- InAlP2 (P-4m2), +1% biaxial strain in the (001) plane: r²SCAN lowest q = 0 optical phonon frequency ν_opt (minus sign if imaginary) 109.3 cm⁻¹, directionally averaged lattice thermal conductivity κ_L at 300 K 37.87 W m⁻¹ K⁻¹, 300 K lattice thermal conductivity (LTC) transverse to the c axis 42.75 W m⁻¹ K⁻¹, κ_L along the c axis at 300 K 28.11 W m⁻¹ K⁻¹, orientation-averaged phonon thermal conductivity at 300 K for isotopically pure material 37.97 W m⁻¹ K⁻¹
- vacancy-ordered double perovskite Br₆Cs₂Te (Fm-3m): GGA-PBEsol lowest q = 0 optical phonon frequency ν_opt (minus sign if imaginary) 28.59 cm⁻¹
- SSe₃SnW (P3m1), on the lattice of TiWSSe3: r2SCAN+rVV10 lowest q = 0 optical phonon frequency ν_opt (minus sign if imaginary) 26.78 cm⁻¹
- Sc2InGaN4 (Pm): HSE lowest q = 0 optical phonon frequency ν_opt (minus sign if imaginary) 111.1 cm⁻¹
- Ba4PbO5 (I4): HSE lowest q = 0 optical phonon frequency ν_opt (minus sign if imaginary) -78.45 cm⁻¹
- Br₄Cl₂CsLiSn (C2), -3% biaxial strain in the (001) plane, other dimensions held: r²SCAN lowest q = 0 optical phonon frequency ν_opt (minus sign if imaginary) 30.23 cm⁻¹
- LiHg2GaTe4 (I-42m): MACE-MPA-0 (machine-learned potential) lowest q = 0 optical phonon frequency ν_opt (minus sign if imaginary) 24.36 cm⁻¹
- CsKS (F-43m): MACE-MPA-0+D3(BJ) (machine-learned potential) lowest q = 0 optical phonon frequency ν_opt (minus sign if imaginary) 90.27 cm⁻¹
- Ge₂LaPtSi (I4mm): MACE-MPA-0 (machine-learned potential) lowest q = 0 optical phonon frequency ν_opt (minus sign if imaginary) 76.22 cm⁻¹
- Al₂Cd₂Se₃Te₂ (P-3m1), on the lattice of Mg2Al2Se3Te2: vdW-DF3-opt2 lowest q = 0 optical phonon frequency ν_opt (minus sign if imaginary) 26.86 cm⁻¹
- AgCuF₆ (R-3): HSE lowest q = 0 optical phonon frequency ν_opt (minus sign if imaginary) 119.3 cm⁻¹
- Sc4CP2 (Pbam): MACE-MPA-0 (machine-learned potential) lowest q = 0 optical phonon frequency ν_opt (minus sign if imaginary) 104.4 cm⁻¹
- Hg₂SSe₃Te₂ (Cm), +1.5% biaxial strain in the (001) plane: rVV10 lowest q = 0 optical phonon frequency ν_opt (minus sign if imaginary) -48.34 cm⁻¹
- Al₃In₄P₆Sb (Cm), +3% shear strain between [001] and [010]: r²SCAN lowest q = 0 optical phonon frequency ν_opt (minus sign if imaginary) 55.63 cm⁻¹
- Al₂Ru (I4/mmm), +0.75% uniaxial strain along [001]: GGA-PBEsol lowest q = 0 optical phonon frequency ν_opt (minus sign if imaginary) 248.0 cm⁻¹
- Cs2BaPtO4 (I-4m2): HSE03 lowest q = 0 optical phonon frequency ν_opt (minus sign if imaginary) -106.6 cm⁻¹